Calculations on Ni₂ZnAl (Fm3̄m, No. 225) with r²SCAN yield an optical reflectivity R at 450 nm of 36 %, an optical reflectivity R at 550 nm of 50 %, an optical reflectivity R at 633 nm of 57 % and an optical reflectivity R at 650 nm of 58 %. Calculations on Li₆CdF₁₂ (R3̄, No. 148) with r²SCAN yield a net magnetization of 0.21 Bohr magnetons per atom. Calculations on the point defect Ca_Ge in orthorhombic CaGeO₃ perovskite (in the growth environment that most promotes this defect) with r2SCAN with HSE06 band edges (remark: further charges may be stable) yield a formation energy in the -1 charge state with the Fermi level at the valence band maximum of 6.25 eV and a formation energy in the -2 charge state with the Fermi level at the valence band maximum of 7.76 eV. Calculations on F on S's site in BiRhS (P213) (in the growth that favours it most) with r2SCAN with HSE06 band edges (remark: further charges may be stable) yield an energy of defect formation with the Fermi level at the gap centre of 1.26 eV. With r²SCAN, we obtain for Sr₃AtO₆ (R3̄, No. 148) a minimum At–O interatomic distance of 2.09 Å and a minimum Sr–O interatomic distance of 2.46 Å. With r2SCAN with spin–orbit coupling, we obtain for CB electrons in Ba₃Nb₂O₂(PO₄)₄ (P1̄, No. 2) (remark: The electrons are so heavy that they may hop rather than move in bands, which the calculation assumes) a thermopower at 300 K for a doping level of 1e+18 cm⁻³ of -757 μV/K, a thermopower at 300 K for a doping level of 1e+19 cm⁻³ of -558 μV/K, a thermopower at 300 K for a doping level of 1e+20 cm⁻³ of -359 μV/K and a thermopower at 300 K for a doping level of 1e+21 cm⁻³ of -153 μV/K. With r2SCAN+U, we obtain for Pu₂F₅ (Ibam, No. 72) a Drude plasma energy ħΩ_p of 0.40 eV, a Fermi-surface rms average of vF of 0.24 ×10⁵ m/s, an interconnect figure of merit ρλ of 76.9 ×10⁻¹⁶ Ω m², a plasma frequency along the direction where it is lowest of 0.36 eV, a ħω_p (max) of 0.44 eV and a resistivity × MFP along the best axis of 67.2 ×10⁻¹⁶ Ω m². With r2SCAN+rVV10, we obtain for C4H8AgNO4S2 (P21/c) a pressure derivative of the band gap of -218 meV/GPa, a calculated change in band gap per unit volumetric strain of 3.98 eV, a calculated logarithmic volume derivative of the minimum direct bandgap of 3.78 eV and a modulus of hydrostatic compression of 18.2 GPa. Calculations on TiTa₂W₃ (P4/mmm, No. 123) with PET-MAD-S 1.6 (machine-learned potential) yield a bulk elastic modulus of 195 GPa. Calculations on the (110) surface of Zr4V3CrAs4 (P21/m) with r²SCAN yield a surface energy γ of 1.93 J/m^2. Calculations on MnRhGe (P6̄2m, No. 189) with r²SCAN yield a bulk elastic modulus of 160 GPa. With r2SCAN+rVV10 with HSE06 band edges, we obtain for a film of cubic HgF₂(110) on cubic ZnSe(110) a band offset VBM(HgF₂) − VBM(ZnSe) of -2.33 eV and a band offset CBM(HgF₂) − CBM(ZnSe) of -2.19 eV. With r²SCAN, we obtain for Ni₃Rh₂Pt₆ (P1̄, No. 2) a saturation magnetization of 0.56 T and a spin polarization at the Fermi level of -40 %. Calculations on K₂U₃WO₁₂ (P1̄, No. 2) with r2SCAN+U yield a formation energy per atom of -2.92 eV/atom. Calculations on rhombohedral Bi2Se3 (R-3m) (+1.2% uniaxial strain along [11-20]) with GFN1-xTB (tight binding) yield a strain energy Es of 0.577 meV atom⁻¹ and a σ (uniaxial, tension positive) of 0.593 GPa. With r²SCAN, we obtain for BaAu₅Sn₂ (Immm, No. 71) a Drude plasma energy ħΩ_p of 4.50 eV, a Fermi-surface rms average of vF of 7.05 ×10⁵ m/s, an interconnect figure of merit ρλ of 18.4 ×10⁻¹⁶ Ω m², a plasma frequency along the direction where it is lowest of 4.01 eV, a ħω_p (max) of 4.83 eV and a resistivity × MFP along the best axis of 16.9 ×10⁻¹⁶ Ω m².